According to r2SCAN+rVV10, Sn2AsTe (R-3m) has a number of electrons in occupied 5s states per Sn atom of 1.7, a Sn 5s-band center vs. E_F (occupied states) of -6.44 eV, a number of electrons in occupied 5p states per Sn atom of 2.1, a number of electrons in occupied 4s states per As atom of 1.7, an As 4s-band center vs. E_F (occupied states) of -10.79 eV and a number of electrons in occupied 4p states per As atom of 3.6.
At the DFT-r2SCAN level, Zr3Rh2PdZn3 (P-62m) shows a number of electrons in occupied 4d states per Zr atom of 3.2, a Zr 4d-band center vs. E_F (occupied states) of -2.35 eV, a number of electrons in occupied 4d states per Rh atom of 8.4, a Rh 4d-band center vs. E_F (occupied states) of -3.02 eV, a number of electrons in occupied 4d states per Pd atom of 9.5 and a Pd 4d-band center vs. E_F (occupied states) of -3.51 eV.
According to DFT-r2SCAN, NiPt12In3 (P4/mmm) has a number of electrons in occupied 3d states per Ni atom of 8.6, a Ni 3d-band center vs. E_F (occupied states) of -2.37 eV, a number of electrons in occupied 5d states per Pt atom of 9.0, a Pt 5d-band center vs. E_F (occupied states) of -3.25 eV, a number of electrons in occupied 5s states per In atom of 1.1 and an In 5s-band center vs. E_F (occupied states) of -6.56 eV.
According to DFT-r2SCAN, CaNb2Ru3 (P4/mmm) has a number of electrons in occupied 4d states per Nb atom of 4.0, a Nb 4d-band center vs. E_F (occupied states) of -3.47 eV, a number of electrons in occupied 4d states per Ru atom of 7.4 and a Ru 4d-band center vs. E_F (occupied states) of -2.85 eV.